Calculated properties

At the DFT-r2SCAN level, L10-ordered MnGa shows a bulk modulus B of 100 GPa.

At the DFT-PBEsol level, Sc4As3Se in Cmmm, No. 65 (with the lattice vectors of Sc4Sb3Se) shows a frequency of the lowest Γ-point optical mode (negative values denote imaginary frequencies) of 96.30 cm⁻¹.

At the r2SCAN+rVV10 level, Ga2SbTe4 in P4/nnc, No. 126 shows an energy above hull (E_hull) of 3 meV per atom, a cohesive energy of 3.00 eV atom⁻¹, a density of 5.68 g/cm^3 and a formation enthalpy with spin-orbit coupling of -0.294 eV atom⁻¹.

According to DFT-r2SCAN, Mg16TaAl12 in R3m has a DOS at the Fermi level of 0.39 per eV per atom.

According to DFT-r2SCAN, Sr2MgAu3Al4 in P-4m2, No. 115 has a bulk modulus B of 72 GPa.

At the HSE06+BSE level, beta-cristobalite silica in I-42d, No. 122 shows a binding energy Eb of the lowest-energy direct exciton of 1.392 eV, a reflectance at 589 nm of 4.491 % and a RI at 589 nm of 1.538. As measured, SiO2 (amorphous) has a refractive index of 1.46 (infrared). As measured, SiO2 (α-quartz, P3121) has an exciton binding energy of 0.6 eV (single crystal, approximate, absorption edge minus first exciton peak).

At the r2SCANh level, zinc-blende boron phosphide shows a G_iso of 177 GPa, a Young's modulus (isotropic average) of 396 GPa, an orientation-averaged Poisson's ratio of 0.117, a second-order elastic constant C11 of 368 GPa, a second-order elastic constant C12 of 74.9 GPa and a second-order elastic constant C13 of 74.9 GPa. Experimentally, it has a shear modulus of 136 GPa, a Young's modulus of 324 GPa, a Poisson's ratio of 0.19, a C11 of 315 GPa (zincblende) and a C12 of 100 GPa (293 K).

According to DFT-r2SCAN, Sr3Pt7Ga2 in R-3m has a ΔEf of -0.94 eV atom⁻¹.